vdW-DF-cx run on Ga₇P₄Sb₃ [R3m, #160] (remark: doubtful: it includes the strain energy of another functional's geometry) finished: formation energy = -0.2 eV/atom
PET-MAD-S 1.6+D3(BJ) (machine-learned potential) run on ScInN₂ [R3m, #160] finished: lowest optical phonon at the zone centre (negative if imaginary) = 105.5 cm⁻¹
r²SCAN+rVV10 run on CsAu₃Sn [Pm3̄m, #221] finished: volume = 30 Å³/atom
r²SCAN run on LaRu₂B₂ [I4/mmm, #139] finished: electrons per atom (filled shells, B 2p) = 2.3, band centre from the Fermi level (filled shells, B 2p) = -3.43 eV
r²SCAN+rVV10 run on InGaAl₂O₆ [R3̄, #148], neutral vacant In site (VIn), 40-atom cell finished: calculated widest gap near the Fermi level = 3.761 eV, calculated gap between filled and empty levels = 0.000 eV
r²SCAN run on Y₅Ni₂Bi (101) [I4/mcm, #140], top layer half a layer of Y, then Y and Ni finished: surface energy = 1.1 J/m2
HSE06 run on BaCuSn [Imm2, #44], on the lattice of BaAgSn finished: calculated band gap = 0.0 eV
r²SCAN run on Ba₄NiZn₃ [Pmm2, #25] finished: volume = 35 Å³/atom
r²SCAN run on Sr₃Ru₂O₉ [P1̄, #2] finished: elastic constant (C45) = -4.6 GPa, elastic constant (C46) = 2.1 GPa, elastic constant (C56) = -5.5 GPa
rev-vdW-DF2 run on Nb₈Al [Fmmm, #69] finished: density of states within about 0.2 eV of the Fermi level = 0.991 states/eV per atom
r²SCAN+D3(BJ) run on Rh₅Cu₂ [Immm, #71] finished: volume = 13 Å³/atom
r²SCAN run on Nb₅PdPt₄ [P4/mmm, #123] finished: resistivity times mean free path along worst axis = 12.5 ×10⁻¹⁶ Ω m²
MS1 run on Co₂PtPd [P4/nmm, #129] finished: net magnetic moment = 1.1 μB/atom
r²SCAN with spin–orbit coupling run on BaAg2GeTe3S [P1], holes (remark: The undoped crystal's own electrons and holes change the coefficient by 10 μV/K or more up to 10¹⁹ per cm³ at 600 K and up to 10¹⁹ at 900 K, and the second set's often at heavier doping and lower temperature too. Those values, of which some even have their sign reversed, hang on the gap, and on giving electrons and holes the same relaxation time. r2SCAN usually makes a gap too narrow. HSE06 gives these bands a gap of 0.65 eV) finished: Seebeck coefficient at 300 K (doping 1e+18 per cm³) = 418 μV/K, Seebeck coefficient at 300 K (doping 1e+19 per cm³) = 235 μV/K, Seebeck coefficient at 300 K (doping 1e+20 per cm³) = 81 μV/K, Seebeck coefficient at 300 K (doping 1e+21 per cm³) = 26 μV/K
r²SCAN run on MgMoSn₄ [I4/mcm, #140] finished: interband ε2 (0.5 eV) = 68, interband ε2 (0.75 eV) = 23, interband ε2 (1 eV) = 12, interband ε2 (1.25 eV) = 13, interband ε2 (1.5 eV) = 9.7, interband ε2 (2 eV) = 20
r²SCAN run on Nb₃Mn [Cmcm, #63] finished: bulk modulus = 136 GPa
r²SCAN run on CaRh₃ZnGa [P6̄m2, #187] finished: bulk modulus = 136 GPa
r²SCAN run on MgPt3O6 [Cmmm] finished: lattice thermal conductivity along a at 300 K by the Boltzmann equation in r2SCAN = 29.91 W/(m K), lattice thermal conductivity along b at 300 K by the Boltzmann equation in r2SCAN = 22.48 W/(m K), lattice thermal conductivity along c at 300 K by the Boltzmann equation in r2SCAN = 38.53 W/(m K), free path beyond which half of the heat is carried at 300 K by the Boltzmann equation in r2SCAN = 111.6 nm, mean lattice thermal conductivity with one isotope of each element at 300 K by the Boltzmann equation in r2SCAN = 30.69 W/(m K), share of the heat-carrying phonons' scattering that is by four-phonon collisions at 300 K by the Boltzmann equation in r2SCAN = 7.4 %
r²SCAN run on silver(I) chromate [Fddd, #70] finished: elastic constant (C44) = 3.0 GPa, elastic constant (C55) = 20.5 GPa, elastic constant (C66) = 6.6 GPa
r²SCAN run on YSc5Rh6 [Cmmm] finished: interband ε2 (0.5 eV) = 87, interband ε2 (0.75 eV) = 51, interband ε2 (1 eV) = 35, interband ε2 (1.25 eV) = 24, interband ε2 (1.5 eV) = 16, interband ε2 (2 eV) = 11
r²SCAN run on Er₄Rh₇Sb₆ [Im3̄m, #229] finished: colour CIELAB (L*) = 77, colour CIELAB (a*) = -1, colour CIELAB (b*) = 8, colour CIELAB (C*) = 8
r²SCAN+U run on MnP₂O₇ [P2₁/c, #14] finished: mean Bader basin volume (Mn) = 6.5 Å³, mean Bader basin volume (P) = 2.8 Å³, mean Bader basin volume (O) = 14.9 Å³
r²SCAN run on Pt2CuSi4 [Cc] finished: volume = 16 Å³/atom
r²SCAN run on Zn₄B₆O₁₃ [I4̄3m, #217], neutral vacant O site (VO), site 2a at 0 0 0, O-rich finished: unrelaxed formation energy = 4.79 eV, change of net moment = 0.0 μB